| crystal | symmetry | method | result |
|---|---|---|---|
| CuNiGe2O6 | C2/c | r2SCAN+U | bulk modulus 123 GPa |
| KTlMnF6 | P-31c | r2SCAN+U | effective density of valence states at 300 K 2.3e+21 per cm³; distance to the next valence band of its spin 0.00 eV; distance to the valence top of the other spin 2.70 eV |
| MgNi₂O₃ | P4/mmm, no. 123 | HSE | calculated band gap 4.66 eV |
| SrZnB2O5 | C2 | evGW@r2SCAN | calculated smallest direct gap 7.850 eV |